First-principles data

InO (I4/mmm) / PBEsol / volume of the conventional unit cell 145.4 Å³ / number of atoms in the cell 8
GaAlSb2 (P3m1) / LDA / unit cell volume 113.9 Å³ / number of formula units Z 1